Compound & Symmetry & Case & Method & Result \\
\hline
InAl5PAs5 & Pmm2 & at 4 GPa & r2SCAN & lowest optical phonon frequency at Γ (imaginary shown as negative) 53.77 cm^-1; directionally averaged lattice thermal conductivity κL at 300 K 32.05 W/mK; κl,avg (300 K, no isotope scattering) 32.08 W/mK \\
SrMg4Sc & F-43m & +2.4% uniaxial strain along [110], other dimensions held & PBEsol & lowest optical phonon frequency at Γ (imaginary shown as negative) 100.9 cm^-1 \\
In2Ga5AlP8 & P3m1 & - & PET-MAD-S 1.6 (machine-learned potential) & lowest optical phonon frequency at Γ (imaginary shown as negative) 34.53 cm^-1; directionally averaged lattice thermal conductivity κL at 300 K 31.34 W/mK; basal-plane (⊥ c) lattice thermal conductivity at T = 300 K 37.99 W/mK; κL along the c axis at 300 K 18.04 W/mK; κl,avg (300 K, no isotope scattering) 32.24 W/mK \\
SnZrCl6 & R-3 & - & SOGGA & lowest optical phonon frequency at Γ (imaginary shown as negative) 50.85 cm^-1; mean clamped-ion dielectric constant 4.900; mean long-wavelength refractive index 2.213 \\